formula & symmetry & system & theory & remark & result \\
\hline
hexagonal CsCr$_{3}$Se$_{3}$ & P6$_{3}$/m & - & r2SCAN + spin-orbit coupling & - & orbital magnetic moment of selenium with spins along the a axis -0.001 μ_B \\
tetragonal SrAuSb & I4$_{1}$md & - & r2SCAN+rVV10 & - & density of states at the Fermi energy including spin-orbit interaction 0.28 per eV per atom \\
monoclinic LaCuTe$_{2}$ & P2$_{1}$/c & - & r2SCAN+rVV10 & - & c$_{v}$ at 298 K 0.213 J/g·K \\
Sr9Sn3N2 & P-3m1 & - & r2SCAN meta-GGA & - & C11 71.0 GPa; C12 18.9 GPa; C13 14.0 GPa; C33 74.8 GPa; C44 21.0 GPa; C14 -5.6 GPa \\
Ca3PbTe2Br4 & Pm & - & HSE06 hybrid DFT & doubtful: it includes the strain energy of another functional's geometry & mixing enthalpy with respect to R-3m Pb$_{2}$TeBr$_{2}$ and R-3m Ca$_{2}$TeBr$_{2}$ -4.343 meV per atom \\
rhombohedral In$_{3}$Ga$_{2}$As$_{4}$Sb & R3m & Ge-on-Ga substitution (Ge$_{\mathrm{Ga}}$) (site 2 of 2), 1 out of 8 & r2SCAN meta-GGA & doubtful: the moment doesn't fit the electron count, so bands are partly filled on this k-mesh & total spin moment m$_{s}$ of the cell 0.599 μ_B; maximum spin magnetic moment on a single atom 0.094 μ_B \\
rhombohedral HgCd$_{4}$STe$_{4}$ & R3m & - & PET-MAD-S 1.6 (machine-learned potential) & - & lowest ω$_{opt}$(Γ) (< 0 if imaginary) 15.89 cm^-1 \\
monoclinic Y$_{6}$GeSi$_{2}$Te$_{3}$ & C2/m & - & r2SCAN+rVV10 & - & ω$_{p}$ 1.90 eV; rms Fermi velocity ⟨v_F²⟩^(1/2) 5.78 ×10⁵ m/s; figure of merit ρ$_{0λ}$ 81.4 ×10⁻¹⁶ Ω m²; ω$_{p}$,min 1.76 eV; highest plasma frequency ω$_{p}$ in any direction 2.00 eV; resistivity–mean free path product along the best axis 76.4 ×10⁻¹⁶ Ω m² \\